Simulation summary

Formula & Space group & Method & Remark & Energy relative to the composition-weighted average of BeTe and BeS in their R-3m forms [meV atom⁻¹] \\
\hline
ordered BeTe$_{0.5}$S$_{0.5}$ & P2/m & LDA (VWN) & doubtful: it includes the strain energy of another functional's geometry & 36.07 \\